DFT results

According to r²SCAN, Ti₂VIr (Ama2) has a density of 9.45 g/cm³.
At the r²SCAN level, Cs₂SrTe₂ (Ibam) shows a density of 3.71 g/cm³, an energy above competing phases of 75 meV/atom and a cohesive energy of 3.03 eV/atom.
At the r²SCAN+rVV10 level, Cu(C₁₀H₁₀N₄)(NO₃)₂ (P-1) shows a density of 1.80 g/cm³, an energy above competing phases of 442 meV/atom and a cohesive energy of 4.71 eV/atom.
At the r²SCAN+rVV10 level, InSbO₂F₄ (P2₁/c) shows a density of 5.58 g/cm³, an energy above competing phases of 17 meV/atom and a cohesive energy of 4.13 eV/atom.
At the r²SCAN+rVV10 level, amorphous 70TeO₂·30B₂O₃ (remark: a learned potential made the glass) shows a density of 4.49 g/cm³.
At the r²SCAN level, BaSr₂TiO₅ (P4/ncc) shows a density of 5.12 g/cm³, an energy above competing phases of 19 meV/atom and a cohesive energy of 5.95 eV/atom.
According to r²SCAN, HfMo₂Mn (P4/nmm) has a density of 10.66 g/cm³, an energy above competing phases of 81 meV/atom, a cohesive energy of 5.27 eV/atom and a states at Fermi level of 0.50 per eV per atom.
At the r²SCAN+rVV10 level, C₁₄H₁₂O₈Zn₂ (I4₁/a) shows a density of 2.21 g/cm³.
According to PBEsol, NaPN₂ (Fd-3m) has a density of 2.695 g/cm³, a mean distance to the nearest neighbour of 1.967 Å, a lattice constant a of 7.393 Å and a mean distance from the Na site to its 20 nearest neighbours of 3.119 Å.
At the r²SCAN level, Zr₃In₂N₂ (R-3m) (NSP calculation) shows a density of 7.45 g/cm³, a cohesive energy of 5.66 eV/atom and a states at Fermi level of 0.677 per eV per atom.
According to r²SCAN, SrCd₃Ga (I4mm) has a density of 6.557 g/cm³, a mean distance to the nearest neighbour of 2.865 Å, a lattice constant a of 4.609 Å, a lattice constant c of 11.79 Å and a mean distance from the Cd site to its first shell of neighbours of 2.828 Å.
According to r²SCAN+rVV10, amorphous Sb₂₃Te₁₉Se₅₈ (at.%) has a density of 5.205 g/cm³, a mean bond length of 2.632 Å and a formation energy of -0.062 eV/atom.
At the r²SCANh level, Cu23ZnThAs7S32 (Cm) shows a density of 4.64 g/cm³ and an energy above competing phases of 40 meV/atom.
According to r²SCAN, amorphous Co₇₀Zr₁₃P₁₇ (at.%) (remark: a learned potential made the glass) has a density of 7.875 g/cm³, a mean coordination of 12.0, a mean bond length of 2.591 Å and a formation energy of -0.260 eV/atom.
According to r²SCAN, Ir9O (Pmmn) has a density of 20.15 g/cm³, an energy above competing phases of 150 meV/atom, a cohesive energy of 6.69 eV/atom and a states at Fermi level of 0.92 per eV per atom.
According to r²SCAN, LaMn₄Ge₆ (Cm) has a density of 6.56 g/cm³.
According to r²SCAN, CSi4 (I41/amd) has a density of 2.620 g/cm³, a mean distance to the nearest neighbour of 2.123 Å, a lattice constant a of 3.521 Å, a lattice constant c of 25.42 Å and a mean distance from the C site to its 4 nearest neighbours of 2.026 Å.
At the r²SCAN level, Cu₅Ag₄ (I4/mmm) shows a density of 9.84 g/cm³, an energy above competing phases of 47 meV/atom, a cohesive energy of 3.39 eV/atom and a states at Fermi level of 0.29 per eV per atom.
At the r²SCAN+U+rVV10 level, YFeAsO6 (P312) shows a density of 5.28 g/cm³ and an energy above competing phases of 124 meV/atom.
According to r²SCAN, LuMgFe₄Si₄ (P4/mmm) has a density of 6.08 g/cm³, an energy above competing phases of 57 meV/atom, a cohesive energy of 4.68 eV/atom and a states at Fermi level of 0.33 per eV per atom.
At the r²SCAN level, CoBe₄Al (F-43m) shows a density of 3.87 g/cm³, an energy above competing phases of -139 meV/atom and a cohesive energy of 4.25 eV/atom.
According to r²SCAN+rVV10, Nb2Te3 (C2/m) has a density of 7.62 g/cm³, an energy above competing phases of 19 meV/atom, a cohesive energy of 4.75 eV/atom and a states at Fermi level of 0.41 per eV per atom.
At the r²SCAN+rVV10 level, C₆H₆O₈N₄ (P-1) shows a density of 2.11 g/cm³, an energy above competing phases of 562 meV/atom and a cohesive energy of 4.57 eV/atom.
According to r²SCAN, Ti₇Nb₃MoB₁₂C₅ (R3m) has a density of 5.71 g/cm³, an energy above competing phases of 33 meV/atom, a cohesive energy of 6.98 eV/atom and a states at Fermi level of 0.24 per eV per atom.